First-principles data

Crystal, Space group, Functional, Remark, Result
As4Fe4Zr5, #160, DFT (PBE), -, total spin moment 0.01 μB per formula unit
Cs8Te3, #47, r2SCAN meta-GGA, -, magnetic moment 0.00 μB per formula unit
AlNiZn2, #194, r2SCAN meta-GGA, -, magnetic moment per formula unit 0.00 μB
FeMnNiPt, #47, r2SCAN meta-GGA, another spin order may be lower, net magnetic moment 8.11 μB/formula unit
IrCu72Si23, P-6m2, r2SCAN meta-GGA, -, net magnetic moment 0.00 μB/formula unit
NaLi3TiSe4, P-43m, r2SCAN+rVV10, -, net moment m per formula unit 0.00 μ_B
Fe4MnV, #187, r2SCAN meta-GGA, doubtful; another spin order may be lower, total magnetic moment per formula unit 10.72 μB
Ga2HgP4Si, #31, HSE06 hybrid DFT, -, total magnetic moment 0.00 μB per formula unit
Pd3Ni, C2/c, vdW-DF-cx, another spin order may be lower, total moment μ_tot 1.61 μB per formula unit
NiPS, P213, DFT (PBE), -, magnetic moment 0.00 μB per formula unit
ZrTa2Be2C4, R-3m, r2SCAN meta-GGA, -, net magnetic moment 0.00 μB/formula unit
BaLiN, #131, r2SCAN meta-GGA, -, net moment m per formula unit 0.00 μ_B
Br3Co, #12, r2SCAN+U+rVV10, -, magnetic moment 2.0 μB per formula unit
Cu3Sb4U3, #220, r2SCAN meta-GGA, -, magnetic moment per formula unit 0.00 μB
Al3AuSr, #107, r2SCAN meta-GGA, -, total spin moment 0.00 μB per formula unit
I3LiPb3Se4Si, #173, HSE06 hybrid DFT, -, net moment 0.00 μB/formula unit
AsNaO4Sr2, #31, HSE06 hybrid DFT, -, total spin moment 0.00 μB/formula unit
LiN3Si2, #36, DFT (PBE), -, magnetic moment 0.00 μB per formula unit
Zr4CoP, P4/mcc, r2SCAN meta-GGA, the magnetic order is undecided, total spin moment 0.1 μB/formula unit
H3IS, #160, r2SCAN+D4, -, total magnetic moment 0.00 μB per formula unit
O22Sn5W8, #176, r2SCAN+U, -, total moment μ_tot 0.00 μB per formula unit
γ′-Ni3Al, Pm-3m, OFR2, -, magnetic moment 0.81 μB/formula unit
Co4GeLa2Sb3, #115, r2SCAN+SOC, another spin order may be lower, net magnetic moment 2.01 μB per formula unit
CuMoS2Se2Tl, #5, r2SCAN meta-GGA, -, total moment μ_tot 0.00 μB per formula unit
Au5CoSn2, #6, HSE06 hybrid DFT, another spin order may be lower, magnetic moment per formula unit 1.86 μB
scheelite-type CaO4Se, -, HSE06 hybrid DFT, -, net magnetic moment 0.00 μB/formula unit
Pb4AsSe3, R-3m, r2SCAN meta-GGA, -, net moment per formula unit 0.00 μB
C7Lu5Re2, #65, r2SCAN meta-GGA, -, total magnetic moment 0.00 μB per formula unit
Hf2Zn2N, P-3m1, r2SCAN meta-GGA, -, magnetic moment 0.00 μB per formula unit
Zr2CoZn, Amm2, r2SCAN meta-GGA, -, magnetic moment per formula unit 0.00 μB
LiHF2, R-3m, rev-vdW-DF2, -, magnetic moment 0.00 μB per formula unit
PtVSi, P63/mmc, DFT-LDA, -, net moment per formula unit 0.08 μB